Computed values

Sr2Pd2Ga intermetallic (C2/c, #15) by r²SCAN => average atomic basin volume of strontium from Bader analysis 20.1 Å³, average atomic basin volume of palladium from Bader analysis 27.6 Å³, average atomic basin volume of gallium from Bader analysis 24.6 Å³